Simulation summary

formula, symmetry, functional, r2SCAN frequency of the lowest optical mode at Γ (negative values denote imaginary frequencies) [cm-1], "ω_max(Γ) (r2SCAN, no LO-TO splitting) [cm-1]", "ω_min at cell-doubling q-points (r2SCAN, negative if imaginary) [cm-1]", "r²SCAN minimum phonon frequency (negative if imaginary, otherwise set to 0) [cm-1]", maximum phonon wavenumber at the r2SCAN level [cm-1]
Ru4Zn2Si3, I4/mmm, "r2SCAN, harmonic", 37, 437, -48, -48, 440